DFT results

r2SCAN+U gives Li4Mn8Fe3AlO16 in Pm an energy gain ΔE of the lowest spin order identified, collinear or noncollinear, vs. the candidate's own order of 5.7 meV per magnetic atom, a noncollinear stabilization energy with the crystal structure held fixed of 4.7 meV per magnetic atom, a stabilisation energy of non-collinear magnetic order with respect to the lowest-energy collinear order of 5.7 meV per magnetic atom, a stabilisation energy of non-coplanar magnetic order with respect to the lowest-energy planar or collinear order of 0.0 meV per magnetic atom and an energy of the FM state above the lowest magnetic order (collinear or noncollinear) of 175 meV per magnetic atom.